crystal, space group, functional, unit-cell volume [Å³], number of atoms in the cell
ordered PtGe0.5Si0.5, P4/nmm, GGA-PBEsol, 119.7, 8